Calculated properties

Calculations on silicon (001) covered by silica, rough model with r2SCAN+rVV10 (remark: not checked against measurements) yield an optical dielectric constant of the film along the surface normal of 2.13.